formula & space group & case & functional & remark & magnetic moment [μB per atom] \\
\hline
GaNiO$_3$ & #2 & - & r2SCAN+U & - & 0.00 \\
NiSrC & #8 & - & r2SCAN & the magnetic order is undecided & 0.00 \\
NpCoSrO$_5$ & #15 & - & r2SCAN+U & - & 0.50 \\
MoGd$_3$O$_7$ & #62 & - & r2SCAN+U & - & 0.73 \\
VOF(001) slab & #62 & t$_{film}$ = 10.3 Å & PBEsol & - & 0.67 \\
RuPd3Ge2Si2 & P4mm & +1.5% biaxial strain in the (001) plane & MS0 & - & 0.07 \\
α-AlTi$_3$C$_2$ & - & - & r2SCAN & - & 0.00 \\
Al$_3$Be$_4$Cu$_3$Ca$_2$ & #65 & - & r2SCAN & - & 0.00 \\
PdFe$_7$ & #166 & - & rSCAN & - & 2.47 \\
VNiO$_4$ & #74 & +1.2% equibiaxial strain in (001) & HSE06 & - & 0.17 \\
FeRuBi$_2$O$_6$ & #123 & P = 10 GPa & PBEsol & - & 0.51 \\
WK$_2$CsF$_6$ & #14 & - & r2SCAN+U & - & 0.30 \\
ZnCo$_3$Mn$_2$ & #65 & - & r2SCAN & - & 1.82 \\
Ga$_2$In$_2$Sc$_5$ & #64 & - & r2SCAN & - & 0.06 \\
B2 PdMn & - & -2.4% equibiaxial strain in (001) & rev-vdW-DF2 & not the ground state & 2.22 \\
TaCo2 & Fd-3m & -4.5% uniaxial strain along [111] & PBEsol & - & 0.20 \\